Crystal; Symmetry; Method; Remark; Highest polar LO phonon frequency [cm-1]
lithium iridium fluoride LiIrF6; R-3, No. 148; r2SCAN and HSE06; -; 698
sodium terbium sulfide NaTbS2; R-3m, No. 166; DFT (r2SCAN); -; 311
kermesite (Sb2OS2); P-1, No. 2; r2SCAN and r2SCAN+rVV10; -; 630
cesium yttrium iodide Cs3Y2I9; P63/mmc, No. 194; r2SCAN and r2SCAN+rVV10; has imaginary modes; 203
indium sulfide In4S3; Pnnm, No. 58; r2SCAN and r2SCAN+rVV10; -; 299